{"compound": "TiSiC2", "space_group": "No. 186", "method": "MACE-MPA-0 (machine-learned potential)", "unit cell volume [Å³]": 92.51, "number of formula units Z": 2}
{"compound": "Sn2(BF4)F3", "space_group": "No. 198", "method": "r2SCAN+rVV10", "unit cell volume (40 atoms) [Å³]": 664.8, "volume per atom [Å³]": 16.62}
{"compound": "CoPtNi3Al3", "space_group": "No. 38", "method": "HSE", "unit cell volume [Å³]": 190.5, "number of formula units Z": 2}
{"compound": "Cs4RbLiO2Se", "space_group": "No. 123", "method": "HSE", "unit cell volume [Å³]": 317.1, "number of formula units Z": 1, "volume per atom [Å³]": 35.23}
{"compound": "Ta3SeI7", "space_group": "No. 186", "method": "PET-MAD-S 1.6+D3(BJ) (machine-learned potential)", "unit cell volume (22 atoms) [Å³]": 677.4}
{"compound": "In", "space_group": "I4/mmm", "method": "r²SCAN", "conventional cell volume (2 atoms) [Å³]": 52.55, "volume per atom [Å³]": 26.28}
{"compound": "PbAl2ZrO6", "space_group": "P4/mmm", "method": "r²SCAN", "cell volume (10 atoms) [Å³]": 101.8, "volume per atom [Å³]": 10.18}
{"compound": "Rb2HfPdAs2", "space_group": "No. 115", "method": "r2SCAN+rVV10", "unit cell volume (6 atoms) [Å³]": 158.9}
{"compound": "Fe7Ni", "space_group": "No. 139", "method": "SevenNet-0 (machine-learned potential)", "unit cell volume [Å³]": 184.8, "number of atoms in the cell": 16}
{"compound": "Sc2InGaN4", "space_group": "No. 47", "method": "r²SCAN", "cell volume V (8 atoms) [Å³]": 90.62}
{"compound": "HfZrSe4", "space_group": "No. 119", "method": "GGA-PBEsol", "conventional cell volume [Å³]": 303.5, "number of formula units Z": 2}
{"compound": "LiInSiO4 olivine", "method": "r²SCAN", "unit-cell volume (Z = 4) [Å³]": 308.8}
{"compound": "Ba5LaNi2O10", "space_group": "No. 42", "method": "r2SCAN+U", "unit cell volume (72 atoms) [Å³]": 1187}
{"compound": "Pt2Al3", "space_group": "No. 164", "method": "GGA-PBE", "cell volume (Z = 1) [Å³]": 81.45}
{"compound": "Rb2LiIrCl6", "space_group": "No. 87", "method": "HSE", "remark": "doubtful", "conventional cell volume [Å³]": 495.6, "number of atoms in the cell": 20}
{"compound": "cubic InP", "space_group": "No. 216", "method": "rVV10", "unit-cell volume [Å³]": 212.2, "number of formula units Z": 4}
{"compound": "Ca2NiI", "space_group": "No. 11", "method": "PET-OMat-S (machine-learned potential)", "unit cell volume (8 atoms) [Å³]": 227.4}
{"compound": "CuAu-I ordered InGaAs2", "method": "GGA-PBEsol", "cell volume V [Å³]": 101.4, "number of formula units Z": 1, "volume per atom [Å³]": 25.35}
{"compound": "Cu2InAlSeS3", "space_group": "P1", "method": "r²SCAN", "unit cell volume (8 atoms) [Å³]": 164.2, "volume per atom [Å³]": 20.52}
{"compound": "Ti3NiRh2", "space_group": "No. 123", "method": "GGA-PBEsol", "conventional cell volume (6 atoms) [Å³]": 83.83}
{"compound": "Ta2HfNbC2", "space_group": "No. 2", "method": "GGA-PBEsol", "volume of the conventional unit cell (12 atoms) [Å³]": 169.6}
{"compound": "MgPd3O6", "space_group": "Cmmm", "method": "r²SCAN", "unit cell volume (20 atoms) [Å³]": 219.2}
{"compound": "SnGe4", "space_group": "R3m", "method": "r²SCAN", "unit cell volume (hexagonal axes) [Å³]": 757.3, "number of formula units Z": 6}
{"compound": "Mg4GaSn", "space_group": "No. 123", "method": "vdW-DF2", "unit cell volume [Å³]": 156.8, "number of formula units Z": 1}